First-principles data

Q: What does MACE-MPA-0 (machine-learned potential) give for Mn$_{8}$CN (Fm$\bar{3}$m, No. 225)?
A: The cell volume is 425.1 Å³ and the number of formula units Z is 4.

Q: What does r2SCAN+rVV10 give for Al2HfSe5 (R3m)?
A: The cell volume (hexagonal axes, 24 atoms) is 571.2 Å³.

Q: What does r2SCAN+U give for BaCoF4 (Cmc21)?
A: The cell volume (Z = 4) is 358.6 Å³ and the volume per atom is 14.94 Å³.

Task: estimate the r2SCAN+rVV10 result for Bi$_{2}$Y$_{3}$CsSe$_{2}$ (R$\bar{3}$m, No. 166).
Answer: cell volume (hexagonal axes, 24 atoms) 765.1 Å³ and volume per atom 31.88 Å³

Task: estimate the DFT (PBE) result for PtRu2Ni (P-6m2).
Answer: cell volume 54.61 Å³ and number of atoms in the cell 4

Task: estimate the MACE-MPA-0 (machine-learned potential) result for Ga2PAs (P3m1).
Answer: cell volume 89.19 Å³ and number of formula units Z 1

Q: What does DFT-LDA give for InAg$_{2}$Mg (Fm$\bar{3}$m, No. 225)?
A: The cell volume is 280.9 Å³ and the number of atoms in the cell is 16.

Q: What does DFT (r2SCAN) give for La2InO2 (I4/mmm)?
A: The cell volume is 245.1 Å³, the number of formula units Z is 2 and the volume per atom is 24.51 Å³.